Ga2Al5As5Bi2 in #160; r²SCAN; density of states within about 0.4 eV of the Fermi energy 0.067 states/eV per atom
ZrFeGa5 in #123, neutral vacant Ga site (12-fold site), calculated in a cell of 28 atoms; GGA-PBEsol; density of states within about 0.4 eV of the Fermi energy 0.431 states/eV per atom
C12H12Br4CuN2 in #2; DFT-LDA; density of states within about 0.4 eV of the Fermi energy 0.090 states/eV per atom
Y2Pt in #62; r²SCAN; density of states within about 0.4 eV of the Fermi energy 0.895 states/eV per atom
Nb4Mo8IrRh3 in #8, ε_biax = +3% in the (001) plane, all other strains zero; HSE; density of states within about 0.4 eV of the Fermi energy 0.761 states/eV per atom; E(ε) − E(0) 52.44 meV atom⁻¹; mean in-plane stress (negative in compression) 16.53 GPa
Sr2MgIr4Sb3 in #115, neutral vacant Sr site, calculated in a cell of 30 atoms; r²SCAN; density of states within about 0.4 eV of the Fermi energy 0.481 states/eV per atom
Ag2Ga in #10; r²SCAN; density of states within about 0.4 eV of the Fermi energy 0.297 states/eV per atom
Mg2Ag3In in #65, neutral H interstitial, calculated in a cell of 36 atoms; HISS; density of states within about 0.4 eV of the Fermi energy 0.172 states/eV per atom
fergusonite-type europium orthotantalate; GGA-PBEsol; density of states within about 0.4 eV of the Fermi energy 1.063 states/eV per atom; spin polarisation of the electronic states near the Fermi level 99.82 %; largest on-site spin moment 6.026 Bohr magnetons
Zr3NbCo8 in #8, neutral vacant Zr site (next to 12 Co and 4 Zr), calculated in a cell of 36 atoms; GGA-PBEsol (remark: doubtful: the average over energy may be far from the value at the Fermi level itself, and can even change the other way); density of states within about 0.4 eV of the Fermi energy 1.334 states/eV per atom
Zr5C4N in Immm; r²SCAN; density of states within about 0.4 eV of the Fermi energy 0.156 states/eV per atom
Nb3Ir in Pm-3n; AM05; density of states within about 0.4 eV of the Fermi energy 0.762 states/eV per atom